Simulation summary

Q: What does r2SCAN give for HfNb2Si (space group Cmcm)?
A: The small-sphere absorption in water over the 400–700 nm range is 13 μm²/μm³ and the small-sphere absorption in water over the 700–1350 nm range is 4.4 μm²/μm³.

Q: What does r2SCAN give for W2Rh5Pt (space group Amm2)?
A: The small-sphere absorption in water over the 400–700 nm range is 5.5 μm²/μm³ and the small-sphere absorption in water over the 700–1350 nm range is 2.7 μm²/μm³.

Q: What does r2SCAN give for Y9In3O2 (space group P-3m1)?
A: The compression modulus is 72 GPa.

Task: estimate the r2SCAN result for Pd2Te (space group Pnma).
Answer: ħω_p (intraband, unscreened) 3.79 eV, smallest principal Drude plasma energy ħω_p 3.16 eV, negative of the ratio of the real to the imaginary part of the permittivity at 633 nm 0.37, solar-weighted absorptance of an optically thick sample 41 %, visible light transmittance of a 10 nm film 35 % and mean interband ε″ (800–2500 nm) 38

Task: estimate the r2SCAN result for Ba8IrPt2Ag (space group P2/m).
Answer: elastic constant C44 10.3 GPa, elastic constant C55 14.7 GPa, elastic constant C66 9.5 GPa, elastic constant C15 0.6 GPa, elastic constant C25 0.9 GPa and elastic constant C35 0.7 GPa

Q: What does PBEsol give for neutral niobium on the cobalt site in NbCo4Ag (space group F-43m) (24-atom host supercell)?
A: The density of states within about 0.4 eV of the Fermi energy is 1.204 states/eV per atom, the spin polarization near the Fermi level is -38.62 %, the net spin magnetization integrated over the cell is 8.487 μ_B and the maximum spin magnetic moment on a single atom is 0.916 μ_B.

Task: estimate the r2SCAN result for Ca3TaO6 (space group R-3).
Answer: Bader volume averaged over Ca sites 12.1 Å³, Bader volume averaged over Ta sites 9.0 Å³ and Bader volume averaged over O sites 16.3 Å³

Q: What does r²SCAN+rVV10 with HSE06 band edges give for monoclinic SrBi2O4(100) contacted by orthorhombic Ru2Si(010) (remark: this method failed a lab check: a barrier's change between two metals on one substrate)?
A: The electron barrier height is 0.93 eV and the hole barrier height is 2.60 eV.